DFT results

monoclinic CsLiPuS₃ (cesium lithium plutonium sulfide) (P2₁/m, No. 11) | r²SCAN+rVV10 shifted to the HSE06 gap | refractive index in the long-wavelength limit 2.27 | high-frequency dielectric constant 5.15 | n at 589 nm 2.42 | birefringence in the long-wavelength limit 0.319 | 589 nm birefringence 0.452 | energy at which direct absorption first reaches 1 per micrometre 1.81 eV